DFT results

strontium scandate (Pnma), Sc interstitial, under the most favorable growth conditions for the defect by r2SCAN with HSE06 band edges => defect formation energy at the valence band maximum (q = +3) -6.24 eV, defect formation energy at the valence band maximum (q = +2) -2.54 eV, defect formation energy at the valence band maximum (q = 0) 6.72 eV
Zn2La2O5 (Pnma), vacancy on the O sublattice, Wyckoff position 8d at (0.21, 0.52, 0.29), chemical potential limit that minimizes the defect formation energy by r2SCAN with HSE06 band edges (remark: further charges may be stable) => defect formation energy at the valence band maximum (q = +2) -2.26 eV, defect formation energy at the valence band maximum (q = +1) -0.17 eV, defect formation energy at the valence band maximum (q = 0) 1.92 eV